MoV2P3 [R32, no. 155]
functional: rMS-RPBEl
volume of the unit cell (hexagonal axes): 245.6 Å³
number of formula units Z: 3

MnCo2Fe [P4/mmm, no. 123]
functional: GGA-PBEsol
remark: doubtful
cell volume: 41.86 Å³
number of atoms in the cell: 4